First-principles data

crystal & symmetry & system & measured & method & remark & result \\
\hline
C14H18I2N2 & P21/c & - & - & r2SCAN+rVV10 & - & heat of formation -0.09 eV/atom \\
IrSb3 (iridium triantimonide) & Im-3, cubic & - & bulk modulus = 105 GPa (skutterudite) & r2SCAN+rVV10 & - & bulk modulus 112 GPa \\
Y3Cu8Zn & R3m, rhombohedral & - & - & r2SCAN & - & stiffness coefficient c11 148 GPa; stiffness coefficient c12 79.7 GPa; stiffness coefficient c13 72.5 GPa; stiffness coefficient c33 150 GPa; stiffness coefficient c44 29.6 GPa; stiffness coefficient c14 -0.4 GPa \\
Sr2Pt3O8 & C2/m, monoclinic & p-type carriers & - & r2SCAN + spin-orbit coupling & The undoped crystal's own electrons and holes change the coefficient by 10 μV/K or more up to 10¹⁸ per cm³ at 900 K, and the second set's often at heavier doping and lower temperature too. Those values hang on the gap, and on giving electrons and holes the same relaxation time. r2SCAN usually makes a gap too narrow. HSE06 gives these bands a gap of 2.90 eV & S (600 K, doping 1e+18 cm⁻³) 745 μV/K; S (600 K, doping 1e+19 cm⁻³) 546 μV/K; S (600 K, doping 1e+20 cm⁻³) 348 μV/K; S (600 K, doping 1e+21 cm⁻³) 150 μV/K \\
cubic perovskite barium metasilicate & - & - & - & LDA & - & volume per atom 10.5 Å³/atom \\
GaP & P42/mnm & - & - & r2SCAN & - & averaged LO-phonon energy ELO 48 meV \\
Ba2PtAuAl4 & Amm2 & - & - & r2SCAN & - & C_abs/V of a small sphere in water (400–700 nm) 24 μm²/μm³; C_abs/V of a small sphere in water (700–1350 nm) 7.5 μm²/μm³ \\
HfAuGa & F-43m, cubic & - & - & r2SCAN & - & bulk modulus 137 GPa \\
Sr2CaIn2As4 & C2/m, monoclinic & p-type carriers & - & r2SCAN + spin-orbit coupling & The undoped crystal's own electrons and holes change the coefficient by 10 μV/K or more up to 10¹⁸ per cm³ at 600 K and up to 10¹⁹ at 900 K, and the second set's often at heavier doping and lower temperature too. Those values, of which some even have their sign reversed, hang on the gap, and on giving electrons and holes the same relaxation time. r2SCAN usually makes a gap too narrow. HSE06 gives these bands a gap of 0.73 eV & S (900 K, doping 1e+18 cm⁻³) -75 μV/K; S (900 K, doping 1e+19 cm⁻³) 208 μV/K; S (900 K, doping 1e+20 cm⁻³) 250 μV/K; S (900 K, doping 1e+21 cm⁻³) 100 μV/K \\
RbZn2NpBr8 & R-3, rhombohedral & - & - & r2SCAN+rVV10 & - & conduction-band density-of-states effective mass 18 mₑ; NC (300 K) 1.9e+21 per cm³; energy separation to the next conduction band of the same spin 0.09 eV; E_CBM(opposite spin) − E_CBM 0.80 eV; density of states effective mass of holes 17 mₑ; hole effective density of states (Nv) at 300 K 1.8e+21 per cm³ \\
amorphous Hf-Nb-Al-O (cation ratio Hf:Nb:Al = 59:23:18) & - & - & - & r2SCAN+rVV10 & a learned potential made the glass & optical dielectric constant 4.38; ε(0) 20.4 \\
WONH & P3m1, trigonal & - & - & r2SCAN+rVV10 & - & theoretical energy band gap 1.63 eV \\